First-principles data

NdPaO4 (I41/amd) by r²SCAN, harmonic, at constant volume -> harmonic vibrational heat capacity at 298 K calculated with r2SCAN 120.6 J/(mol K)
HfSi2O6 (C2/c) by r²SCAN, harmonic, at constant volume -> harmonic vibrational heat capacity at 298 K calculated with r2SCAN 144.0 J/(mol K)
MgB2O4 (magnesium metaborate) (Pbcn) by r²SCAN, harmonic, at constant volume -> harmonic vibrational heat capacity at 298 K calculated with r2SCAN 99.4 J/(mol K)
Zr4RhN2 (I4/mmm) by r²SCAN, harmonic, at constant volume -> harmonic vibrational heat capacity at 298 K calculated with r2SCAN 151.2 J/(mol K)
LaRhIn (P-62m) by r²SCAN, harmonic, at constant volume -> harmonic vibrational heat capacity at 298 K calculated with r2SCAN 73.5 J/(mol K)
CaNiCo2O6 (Cm) by r²SCAN, harmonic, at constant volume -> harmonic vibrational heat capacity at 298 K calculated with r2SCAN 172 J/(mol K)
NiAs-type magnesium selenide (MgSe) by r²SCAN, harmonic, at constant volume -> harmonic vibrational heat capacity at 298 K calculated with r2SCAN 46.8 J/(mol K); vs experiment: MgSe (rock salt, Fm-3m): heat capacity 47.98 J/(mol K) (298 K)
ordered Ta0.5Nb0.5Ni3 (P4/mmm) by r²SCAN, harmonic, at constant volume -> harmonic vibrational heat capacity at 298 K calculated with r2SCAN 92.8 J/(mol K)
ZrCu2Si2 (I4/mmm) by r²SCAN, harmonic, at constant volume -> harmonic vibrational heat capacity at 298 K calculated with r2SCAN 110.0 J/(mol K)
ordered Ga0.75Al1.25O3 (Cm) by r²SCAN, harmonic, at constant volume -> harmonic vibrational heat capacity at 298 K calculated with r2SCAN 83.5 J/(mol K)
Fe8Al18Si5 (R-3) by r²SCAN, harmonic, at constant volume -> harmonic vibrational heat capacity at 298 K calculated with r2SCAN 657 J/(mol K)
ordered Sn0.25Ge0.5Si0.25 (I-42d) by r²SCAN, harmonic, at constant volume -> harmonic vibrational heat capacity at 298 K calculated with r2SCAN 22.6 J/(mol K)
LaPt3Al2 (P6/mmm) by r²SCAN, harmonic, at constant volume -> harmonic vibrational heat capacity at 298 K calculated with r2SCAN 139.2 J/(mol K)
Na3Au2Sn (Fmm2) by r²SCAN, harmonic, at constant volume -> harmonic vibrational heat capacity at 298 K calculated with r2SCAN 145.2 J/(mol K)
In2SnS (I-42d) by r²SCAN+rVV10, harmonic, at constant volume -> harmonic vibrational heat capacity at 298 K calculated with r2SCAN 95.2 J/(mol K)
Li7Mg2 (P-31m) by r²SCAN, harmonic, at constant volume -> harmonic vibrational heat capacity at 298 K calculated with r2SCAN 202.5 J/(mol K)
L12 yttrium trialuminide (YAl3) by r²SCAN, harmonic, at constant volume -> harmonic vibrational heat capacity at 298 K calculated with r2SCAN 90.8 J/(mol K)
Bi2O3 (bismuth trioxide) (Fd-3m) by r²SCAN+rVV10, harmonic, at constant volume -> harmonic vibrational heat capacity at 298 K calculated with r2SCAN 104.5 J/(mol K); vs experiment: Bi2O3 (monoclinic, P21/c): heat capacity 113.5 J/(mol K) (298 K)
La2PI2 (P-3m1) by r²SCAN+rVV10, harmonic, at constant volume -> harmonic vibrational heat capacity at 298 K calculated with r2SCAN 120.0 J/(mol K)
LiBe4N3 (P21) by r²SCAN, harmonic, at constant volume -> harmonic vibrational heat capacity at 298 K calculated with r2SCAN 107.2 J/(mol K)
CaTi3O7 (Pnma) by r²SCAN, harmonic, at constant volume -> harmonic vibrational heat capacity at 298 K calculated with r2SCAN 201 J/(mol K)
Sc3AlO6 (R-3) by r²SCAN, harmonic, at constant volume -> harmonic vibrational heat capacity at 298 K calculated with r2SCAN 180 J/(mol K)
Hf2ZnN (Cmcm) by r²SCAN, harmonic, at constant volume -> harmonic vibrational heat capacity at 298 K calculated with r2SCAN 87.2 J/(mol K)
NiRh2Zn3 (P-3m1) by r²SCAN, harmonic, at constant volume -> harmonic vibrational heat capacity at 298 K calculated with r2SCAN 140.4 J/(mol K)
Ba3GeO (R-3c) by r²SCAN+rVV10, harmonic, at constant volume -> harmonic vibrational heat capacity at 298 K calculated with r2SCAN 120.5 J/(mol K)
MgSnO2F2 (Pmmm), element: Sn by r²SCAN, harmonic, at constant volume -> harmonic vibrational heat capacity at 298 K calculated with r2SCAN 116.4 J/(mol K)
Ca3GdAgPd11O16 (Cm) by r²SCAN, harmonic, at constant volume -> harmonic vibrational heat capacity at 298 K calculated with r2SCAN 646 J/(mol K)
Mn4Rh3Pt (I4/mmm) by r²SCAN, harmonic, at constant volume -> harmonic vibrational heat capacity at 298 K calculated with r2SCAN 188.0 J/(mol K)
PdIn (Pm-3m) by r²SCAN, harmonic, at constant volume -> harmonic vibrational heat capacity at 298 K calculated with r2SCAN 48.8 J/(mol K)
Pr2MgNiO6 (P21/m) by r²SCAN, harmonic, at constant volume -> harmonic vibrational heat capacity at 298 K calculated with r2SCAN 193 J/(mol K)
MgZrN2 (P3m1) by r²SCAN, harmonic, at constant volume -> harmonic vibrational heat capacity at 298 K calculated with r2SCAN 74.4 J/(mol K)
K2Cd(CO3)2 (R-3m) by r²SCAN, harmonic, at constant volume -> harmonic vibrational heat capacity at 298 K calculated with r2SCAN 188 J/(mol K)